{"formula": "orthorhombic Ga2NiMgLa", "sg": "Imm2, #44", "xc": "DFT-r2SCAN", "energy above hull [meV/atom]": 71, "cohesive energy [eV/atom]": 3.69, "states at Fermi level [per eV per atom]": 0.56, "unenhanced Sommerfeld coefficient [mJ/(mol K²)]": 6.55, "density [g/cm³]": 6.07}
{"formula": "Ba2MgZn3Sn4", "sg": "P-4m2", "xc": "DFT-r2SCAN", "energy above hull [meV/atom]": 8, "cohesive energy [eV/atom]": 2.82, "states at Fermi level [per eV per atom]": 0.23, "unenhanced Sommerfeld coefficient [mJ/(mol K²)]": 5.4, "density [g/cm³]": 6.10, "formation energy with spin-orbit coupling [eV/atom]": -0.497}
{"formula": "rhombohedral UY3Li4S8", "sg": "R-3m, #166", "xc": "DFT-r2SCAN", "energy above hull [meV/atom]": 20, "cohesive energy [eV/atom]": 5.00, "states at Fermi level [per eV per atom]": 0.05, "unenhanced Sommerfeld coefficient [mJ/(mol K²)]": 1.8, "density [g/cm³]": 3.95, "formation energy with spin-orbit coupling [eV/atom]": -2.012}
{"formula": "tetragonal InNbFe2", "sg": "P4/mmm, #123", "xc": "DFT-r2SCAN", "energy above hull [meV/atom]": 148, "cohesive energy [eV/atom]": 4.45, "states at Fermi level [per eV per atom]": 0.55, "unenhanced Sommerfeld coefficient [mJ/(mol K²)]": 5.16, "density [g/cm³]": 8.63}
{"formula": "Na2CaZnBi2", "sg": "Pmc21", "xc": "r2SCAN+rVV10", "energy above hull [meV/atom]": 0.0, "cohesive energy [eV/atom]": 2.47, "states at Fermi level [per eV per atom]": 0.003, "unenhanced Sommerfeld coefficient [mJ/(mol K²)]": 0.036, "density [g/cm³]": 5.74, "formation energy with spin-orbit coupling [eV/atom]": -0.576}
{"formula": "orthorhombic Ga3Ir2Ba", "sg": "Cmcm, #63", "xc": "DFT-r2SCAN", "energy above hull [meV/atom]": 0.0, "cohesive energy [eV/atom]": 4.77, "states at Fermi level [per eV per atom]": 0.39, "unenhanced Sommerfeld coefficient [mJ/(mol K²)]": 5.46, "density [g/cm³]": 10.35, "formation energy with spin-orbit coupling [eV/atom]": -0.615}
{"formula": "tetragonal SnTaZr", "sg": "P4/nmm, #129", "xc": "DFT-r2SCAN", "energy above hull [meV/atom]": 41, "cohesive energy [eV/atom]": 6.02, "states at Fermi level [per eV per atom]": 0.45, "unenhanced Sommerfeld coefficient [mJ/(mol K²)]": 3.21, "density [g/cm³]": 10.24, "formation energy with spin-orbit coupling [eV/atom]": -0.386}
{"formula": "Cs2Po2Se3", "sg": "C2/m", "xc": "r2SCAN+rVV10", "energy above hull [meV/atom]": 29, "cohesive energy [eV/atom]": 2.80, "states at Fermi level [per eV per atom]": 0.09, "unenhanced Sommerfeld coefficient [mJ/(mol K²)]": 1.40, "density [g/cm³]": 5.72, "formation energy with spin-orbit coupling [eV/atom]": -0.728}
{"formula": "hexagonal AlTa2TiC2", "sg": "P63/mmc, #194", "xc": "DFT-r2SCAN", "energy above hull [meV/atom]": 0.0, "cohesive energy [eV/atom]": 7.34, "states at Fermi level [per eV per atom]": 0.23, "unenhanced Sommerfeld coefficient [mJ/(mol K²)]": 3.24, "density [g/cm³]": 9.88, "formation energy with spin-orbit coupling [eV/atom]": -0.771}
{"formula": "monoclinic Re3Gd2B6", "sg": "C2/c, #15", "xc": "DFT-r2SCAN", "energy above hull [meV/atom]": 0.0, "cohesive energy [eV/atom]": 6.72, "states at Fermi level [per eV per atom]": 0.36, "unenhanced Sommerfeld coefficient [mJ/(mol K²)]": 9.5, "density [g/cm³]": 11.73, "formation energy with spin-orbit coupling [eV/atom]": -0.539}
{"formula": "tetragonal CuCo2Si2", "sg": "P4/mbm, #127", "xc": "DFT-r2SCAN", "energy above hull [meV/atom]": 91, "cohesive energy [eV/atom]": 4.83, "states at Fermi level [per eV per atom]": 0.24, "unenhanced Sommerfeld coefficient [mJ/(mol K²)]": 2.80, "density [g/cm³]": 7.15}
{"formula": "cubic AlZrMgSc", "sg": "F-43m, #216", "xc": "DFT-r2SCAN", "energy above hull [meV/atom]": 71, "cohesive energy [eV/atom]": 4.00, "states at Fermi level [per eV per atom]": 0.58, "unenhanced Sommerfeld coefficient [mJ/(mol K²)]": 5.48, "density [g/cm³]": 3.82}
{"formula": "tetragonal InSc2YC", "sg": "P4/mmm, #123", "xc": "DFT-r2SCAN", "energy above hull [meV/atom]": 27, "cohesive energy [eV/atom]": 5.18, "states at Fermi level [per eV per atom]": 0.08, "unenhanced Sommerfeld coefficient [mJ/(mol K²)]": 1.00, "density [g/cm³]": 4.96}
{"formula": "Mg5TiPt6", "sg": "Immm", "xc": "DFT-r2SCAN", "energy above hull [meV/atom]": 3, "cohesive energy [eV/atom]": 4.87, "states at Fermi level [per eV per atom]": 0.28, "unenhanced Sommerfeld coefficient [mJ/(mol K²)]": 8.0, "density [g/cm³]": 11.95, "formation energy with spin-orbit coupling [eV/atom]": -0.898}
{"formula": "orthorhombic La2Si3", "sg": "Cmcm, #63", "xc": "DFT-r2SCAN", "energy above hull [meV/atom]": 20, "cohesive energy [eV/atom]": 5.12, "states at Fermi level [per eV per atom]": 0.56, "unenhanced Sommerfeld coefficient [mJ/(mol K²)]": 6.60, "density [g/cm³]": 5.17}
{"formula": "tetragonal CoMnNpP2", "sg": "I-4m2, #119", "xc": "DFT-r2SCAN", "energy above hull [meV/atom]": 134, "cohesive energy [eV/atom]": 4.66, "states at Fermi level [per eV per atom]": 0.50, "unenhanced Sommerfeld coefficient [mJ/(mol K²)]": 5.95, "density [g/cm³]": 9.35, "formation energy with spin-orbit coupling [eV/atom]": -0.819}